Mn8Fe6Si4Bi5 (Cmmm) / r2SCAN meta-GGA / maximum local magnetic moment: 3.39 μB / magnetisation μ_0M: 1.26 T / abs((N_↑ − N_↓)/(N_↑ + N_↓)) at E_F: 40 % / ferromagnetic stabilization energy relative to the lowest competing magnetic order: 13 meV per magnetic atom